With PET-OMAD-S (machine-learned potential), we obtain for CaMg₂S₃ (#71) a volume of the unit cell (12 atoms) of 228.9 Å³.
Calculations on rhodium aluminide (#156) with PET-OMat-S (machine-learned potential) yield a volume of the conventional unit cell of 58.65 Å³ and a number of formula units Z of 2.
With GGA-PBEsol, we obtain for SrScSn₂Si₂ (#38) a conventional cell volume (Z = 2) of 272.8 Å³.
With r²SCAN, we obtain for In3AsSb2 (Imm2) a cell volume V of 394.6 Å³ and a number of atoms in the cell of 12.
With BEEF-vdW, we obtain for ordered RbCd₀.₅Zn₀.₅As (#187) a unit cell volume of 197.6 Å³ and a number of atoms in the cell of 6.
With GGA-PBEsol, we obtain for MgZnGe₂O₆ (#146) a unit cell volume (hexagonal axes) of 295.9 Å³ and a number of formula units Z of 3.
With GGA-PBE, we obtain for BeIn₂P₂S (#187) a cell volume of 139.8 Å³, a number of atoms in the cell of 6 and a volume per atom of 23.30 Å³.
With r²SCAN, we obtain for Zr₂Ta (#164) a unit cell volume (3 atoms) of 63.15 Å³.
With GGA-PBE, we obtain for SrMnSO2 (P4/mmm) (remark: not the ground state) a unit-cell volume of 73.61 Å³ and a number of atoms in the cell of 5.
Calculations on FrRbK₂OI₂ (#107) with N12 yield a cell volume V of 568.8 Å³ and a number of atoms in the cell of 14.
Calculations on Ga₄SbN₃ (#215) with GGA-PBE yield a cell volume (Z = 1) of 126.4 Å³ and a volume per atom of 15.80 Å³.
Calculations on CoSn₂O₂F₃ (#14) with r²SCAN+U+rVV10 yield a unit cell volume of 935.0 Å³, a number of formula units Z of 8 and a volume per atom of 14.61 Å³.
With GGA-PBEsol, we obtain for MnFe (#166) a conventional cell volume (hexagonal axes) of 63.90 Å³ and a number of formula units Z of 3.
With HSE, we obtain for Ru₄O₅ (#63) a cell volume (Z = 4) of 375.7 Å³.
With r²SCAN, we obtain for Mg3ScN3 (P63/mmc) a conventional cell volume (Z = 2) of 169.3 Å³.
With vdW-DF-C09, we obtain for In₃Al₃N₄P₂ (#8) a unit cell volume of 379.5 Å³ and a number of formula units Z of 2.